Simulation summary

HSE06 with spin-orbit coupling where it matters, at 300 K run on rock-salt CaO (Fm-3m, cubic) finished: electron density-of-states effective mass (HSE06) = 1.28 m_e